Computed values

Within r2SCAN+rVV10, La4Y3S8 [C2/m] is found to have an interband ε2 (0.5 eV) of 19, an interband ε2 (0.75 eV) of 11, an interband ε2 (1 eV) of 4.4, an interband ε2 (1.25 eV) of 2.2, an interband ε2 (1.5 eV) of 1.4 and an interband ε2 (2 eV) of 1.3.